Compound & Space group & Case & Theory & Remark & r2SCAN lattice thermal conductivity κ_lat in the b direction at 300 K from the Boltzmann transport equation with one element's mass altered [W m⁻¹ K⁻¹] & c-axis lattice thermal conductivity at 300 K from the Boltzmann transport equation in r2SCAN with the atomic mass of one element altered [W m⁻¹ K⁻¹] \\
\hline
CeTa3S6 & P6322 & temperature: 300, mass of: S, mass: 79.0 & Boltzmann equation in r2SCAN, with S's mass set to 79 & without scattering by spins & 8.71 & 3.13 \\